{"formula": "HfZrAl4", "sg": "F-43m", "xc": "GGA-PBEsol", "wavenumber of the lowest-lying optical phonon at the Brillouin zone centre (negative if imaginary) [cm-1]": 130.2}
{"formula": "Mg2Hf2AsP3", "sg": "Pm", "case": "at 6 GPa", "xc": "r²SCAN", "wavenumber of the lowest-lying optical phonon at the Brillouin zone centre (negative if imaginary) [cm-1]": 67.63}
{"formula": "GdIr2Ga2", "sg": "I4/mmm", "case": "+2% uniaxial strain along [001], other dimensions held", "xc": "GGA-PBEsol", "wavenumber of the lowest-lying optical phonon at the Brillouin zone centre (negative if imaginary) [cm-1]": 65.94}
{"formula": "Al1 As5 Ga2 In2", "sg": "I-4m2", "xc": "GGA-PBEsol", "wavenumber of the lowest-lying optical phonon at the Brillouin zone centre (negative if imaginary) [cm-1]": 45.86}
{"formula": "Zn2SiO4", "sg": "Fd-3m", "xc": "GGA-PBEsol", "wavenumber of the lowest-lying optical phonon at the Brillouin zone centre (negative if imaginary) [cm-1]": 94.76}
{"formula": "Cu1 Li1 O4 Sr2", "sg": "P4/mmm", "xc": "GGA-PBEsol", "wavenumber of the lowest-lying optical phonon at the Brillouin zone centre (negative if imaginary) [cm-1]": 109.6}
{"formula": "Br1 C3 N1", "sg": "P2_1/m", "case": "under 2 GPa", "xc": "rVV10", "wavenumber of the lowest-lying optical phonon at the Brillouin zone centre (negative if imaginary) [cm-1]": 52.91}
{"formula": "Rh1 V5 Zn2", "sg": "P-4m2", "xc": "MACE-MPA-0 (machine-learned potential)", "wavenumber of the lowest-lying optical phonon at the Brillouin zone centre (negative if imaginary) [cm-1]": 80.25}
{"formula": "TiVGe", "sg": "I4/mmm", "case": "+1% uniaxial strain along [100]", "xc": "MACE-MPA-0 (machine-learned potential)", "wavenumber of the lowest-lying optical phonon at the Brillouin zone centre (negative if imaginary) [cm-1]": 126.4}
{"formula": "Na3 O8 P2 Y1", "sg": "C2/m", "xc": "SevenNet-0+D3(BJ) (machine-learned potential)", "wavenumber of the lowest-lying optical phonon at the Brillouin zone centre (negative if imaginary) [cm-1]": 29.20}
{"formula": "K2 Se3 Te1", "sg": "Cc", "case": "in the K2TeS3 lattice", "xc": "GGA-PBEsol", "wavenumber of the lowest-lying optical phonon at the Brillouin zone centre (negative if imaginary) [cm-1]": 39.27, "one-third of the trace of the high-frequency dielectric tensor": 6.135, "long-wavelength refractive index n_∞ averaged over polarisation directions": 2.477}
{"formula": "Co1 Ir1 Mn1 Sn1", "sg": "Pmmm", "xc": "GGA-PBEsol", "wavenumber of the lowest-lying optical phonon at the Brillouin zone centre (negative if imaginary) [cm-1]": 101.5}
{"formula": "tetragonal scheelite BiVO4", "case": "[001] axis strained by +2%, remaining dimensions unchanged", "xc": "r2SCAN+D3(BJ)", "wavenumber of the lowest-lying optical phonon at the Brillouin zone centre (negative if imaginary) [cm-1]": 45.30, "one-third of the trace of the high-frequency dielectric tensor": 6.392, "long-wavelength refractive index n_∞ averaged over polarisation directions": 2.528, "optical birefringence (extraordinary minus ordinary)": -0.206, "experimental value": "unstrained BiVO4 (phase not stated): refractive index = 2.45 (at 670 nm, mean index)"}
{"formula": "H3 Li1 Mg1", "sg": "R3c", "xc": "r2SCAN+D3(BJ)", "wavenumber of the lowest-lying optical phonon at the Brillouin zone centre (negative if imaginary) [cm-1]": 210.4, "one-third of the trace of the high-frequency dielectric tensor": 3.629, "long-wavelength refractive index n_∞ averaged over polarisation directions": 1.905, "optical birefringence (extraordinary minus ordinary)": 0.011}
{"formula": "Al1 Co1 Ni1", "sg": "Cmcm", "xc": "GGA-PBEsol", "wavenumber of the lowest-lying optical phonon at the Brillouin zone centre (negative if imaginary) [cm-1]": 74.73}
{"formula": "B1 F1 Se1", "sg": "P3m1", "xc": "rev-vdW-DF2", "wavenumber of the lowest-lying optical phonon at the Brillouin zone centre (negative if imaginary) [cm-1]": 203.6, "direction-averaged lattice contribution to the thermal conductivity at room temperature [W/(m K)]": 15.31, "lattice thermal conductivity perpendicular to the c axis at room temperature [W/(m K)]": 22.12, "directionally averaged lattice thermal conductivity at room temperature without isotope scattering [W/(m K)]": 15.74}
{"formula": "Al3 Ir2 Rh1", "sg": "Cmmm", "case": "biaxially strained by +1% in the (001) plane", "xc": "MACE-MPA-0 (machine-learned potential)", "wavenumber of the lowest-lying optical phonon at the Brillouin zone centre (negative if imaginary) [cm-1]": 98.30}
{"formula": "Al4 P1 Sb3", "sg": "P-4m2", "xc": "GGA-PBEsol", "wavenumber of the lowest-lying optical phonon at the Brillouin zone centre (negative if imaginary) [cm-1]": 54.73, "direction-averaged lattice contribution to the thermal conductivity at room temperature [W/(m K)]": 22.01, "lattice thermal conductivity perpendicular to the c axis at room temperature [W/(m K)]": 24.14, "κ_ph ∥ c at room temperature [W/(m K)]": 17.74, "directionally averaged lattice thermal conductivity at room temperature without isotope scattering [W/(m K)]": 22.31}
{"formula": "C1 Si5", "sg": "P-6m2", "case": "-2% axial strain in the [1-100] direction", "xc": "PET-OMAD-S (machine-learned potential)", "wavenumber of the lowest-lying optical phonon at the Brillouin zone centre (negative if imaginary) [cm-1]": 62.14}
{"formula": "wurtzite-derived Zn2PN3", "case": "-2% axial strain in the [100] direction", "xc": "r²SCAN", "wavenumber of the lowest-lying optical phonon at the Brillouin zone centre (negative if imaginary) [cm-1]": 130.7, "one-third of the trace of the high-frequency dielectric tensor": 5.021, "long-wavelength refractive index n_∞ averaged over polarisation directions": 2.241}
{"formula": "KrF3", "sg": "P21/c", "xc": "r2SCAN+D3(BJ)", "wavenumber of the lowest-lying optical phonon at the Brillouin zone centre (negative if imaginary) [cm-1]": 33.06}
{"formula": "γ-InSe", "sg": "R3m", "case": "biaxially strained by +2.4% in the (0001) plane", "xc": "r2SCAN+D3(BJ)", "wavenumber of the lowest-lying optical phonon at the Brillouin zone centre (negative if imaginary) [cm-1]": 40.92}
{"formula": "CuZr", "sg": "Pm-3m", "case": "+4.5% uniaxial strain along [111]", "xc": "r²SCAN", "wavenumber of the lowest-lying optical phonon at the Brillouin zone centre (negative if imaginary) [cm-1]": 130.8}
{"formula": "Cd4 Se5 Te1 Zn2", "sg": "P3m1", "case": "under 2 GPa", "xc": "Stillinger-Weber (force field)", "wavenumber of the lowest-lying optical phonon at the Brillouin zone centre (negative if imaginary) [cm-1]": 32.32}